[r2SCAN+rVV10] TcC4H6S4 (C2/m): m_e* at 11° from the ab-plane normal = 2.8 mₑ, electron effective mass along b = 8.1 mₑ, effective mass m_n* for electrons 11° away from the a axis = 14 mₑ
[r2SCAN+U] Ca2Fe(BO3)2 (C2/m): effective electron mass at 12° to the c direction = 13 mₑ, electron effective mass along b = 29 mₑ